AlGeVO6 (C2) was studied in r2SCAN, where its magnetic moment equals 0.00 μB per formula unit. La₆IrSb₂ (P6̄2m) was studied in r2SCAN+rVV10, where its magnetic moment equals 1.8 μB per formula unit. Cs₂CaP₂O₇ (Cm) was studied in r2SCAN, where its magnetic moment equals 0.00 μB per formula unit. Within PBEsol, RbMnSb (P4/nmm) (remark: not the ground state) is found to have a magnetic moment of 4.08 μB per formula unit. TcAl (P4/nmm) was studied in r2SCAN, where its magnetic moment equals 0.00 μB per formula unit. Within r2SCAN+rVV10, Cu₄Hf₃S₈ (P4₃32) is found to have a magnetic moment of 0.00 μB per formula unit. Y6Al2CrN3 (C2/m) was studied in HSEsol (remark: not the ground state), where its magnetic moment equals 4.86 μB per formula unit. Co2NiAg2CuAl6 (Pmm2) was studied in LDA, where its magnetic moment equals 0.26 μB per formula unit. YbAg₂Si₂ (I4/mmm) was studied in r2SCAN, where its magnetic moment equals 0.00 μB per formula unit. CuSe (F4̄3m) was studied in r2SCAN+rVV10, where its magnetic moment equals 0.00 μB per formula unit. Within HSE06, Cs₂HfO₃ (Cmcm) is found to have a magnetic moment of 0.00 μB per formula unit. Y₂AgAuO₄ (P6̄m2) was studied in r2SCAN, where its magnetic moment equals 0.00 μB per formula unit. RuCo₂Ag (P3m1) was studied in rev-vdW-DF2 (remark: another spin order may be lower), where its magnetic moment equals 2.97 μB per formula unit. Within PBEsol, YPt4Al4 (P63/mmc) is found to have a magnetic moment of 0.00 μB per formula unit. NiRh₂ (Immm) was studied in r2SCAN, where its magnetic moment equals 1.69 μB per formula unit. Th₂PaGa₂P₂ (R3̄m) was studied in r2SCAN (remark: the magnetic order is undecided), where its magnetic moment equals 0.00 μB per formula unit. Within r2SCAN+U, AlCrO3 (R3c) is found to have a magnetic moment of 3.0 μB per formula unit. B₂O₂S (R3̄c) was studied in r2SCAN+rVV10, where its magnetic moment equals 0.00 μB per formula unit. Within HSE06, Ba₂YTaO₆ (R3̄) is found to have a magnetic moment of 0.00 μB per formula unit. Within HSE06+D3, InTeCl (P3m1) is found to have a magnetic moment of 0.00 μB per formula unit. AgCuO₂ (C2/m) was studied in PBEsol, where its magnetic moment equals 0.00 μB per formula unit. HgMnTe₂ (Cm) was studied in PBE, where its magnetic moment equals 0.00 μB per formula unit. Cs₂₄Th₁₁TiSe₃₆ (Cm) was studied in HSEsol, where its magnetic moment equals 0.00 μB per formula unit. Fe₇PtPd₆ (P4/mmm) was studied in PBEsol (remark: another spin order may be lower), where its magnetic moment equals 22.72 μB per formula unit.